DFT results

* orthorhombic hafnium titanium oxide (HfTi2O) in Cmmm: r²SCAN unit cell volume (8 atoms) 116.0 Å³
* rhombohedral Pu-Al compound PuAl3 in R-3m: r²SCAN unit cell volume (hexagonal axes) 692.6 Å³, number of formula units Z 9